Computed values

Q: What does DFT (PBEsol) give for a Hf₄TiN₅(001) slab (I4/m, no. 87) (4.5 Å film)?
A: The specific surface energy is 1.69 J m⁻².

Q: What does r2SCAN meta-GGA give for a Ca₃Tl(111) slab (Fm3̄m, no. 225) (top layer a half-occupied layer of Ca, then Ca and Tl)?
A: The specific surface energy is 0.51 J m⁻².

Task: estimate the DFT (PBEsol) result for a La₂NiP₂(101̄3) slab (P6₃/mmc, no. 194) (no spin).
Answer: specific surface energy 1.11 J m⁻²

Task: estimate the r2SCAN meta-GGA result for a Cu₂CdGe₅S₁₂(105) slab (I4̄, no. 82) (remark: may be polar).
Answer: specific surface energy 0.54 J m⁻²

Task: estimate the r²SCAN+rVV10 result for the (102) surface of CuMg2GaS4 (I-42m).
Answer: specific surface energy 0.76 J m⁻²

Q: What does r2SCAN meta-GGA give for the (11-20) surface of Ba7Al(BO3)6 (R-3) (ending in half a plane of O over Ba)?
A: The specific surface energy is 0.82 J m⁻².

Q: What does r2SCAN meta-GGA give for a Ce₃N₄(321) slab (I4̄3d, no. 220) (remark: perhaps lowered by a distortion)?
A: The specific surface energy is 1.16 J m⁻².

Task: estimate the r2SCAN meta-GGA result for the (201) surface of B20 RuGe (P213).
Answer: specific surface energy 1.87 J m⁻²

Task: estimate the r2SCAN meta-GGA result for a Sn₃Te₄(100) slab (Pm3̄m, no. 221) (remark: perhaps lowered by a distortion).
Answer: specific surface energy 0.09 J m⁻²

Task: estimate the r2SCAN meta-GGA result for a Zr₂Al₅Si(102̄) slab (P2₁/m, no. 11).
Answer: specific surface energy 1.63 J m⁻²

Q: What does HSE06 hybrid DFT give for a ZrNb₂N(100) slab (P4/nmm, no. 129) (9.8 Å film) (remark: doubtful: it includes the strain energy of another functional's geometry)?
A: The specific surface energy is 2.43 J m⁻².

Task: estimate the r2SCAN meta-GGA result for a Ti₅Si₂C₃ MAX phase(011̄2) slab.
Answer: specific surface energy 2.01 J m⁻²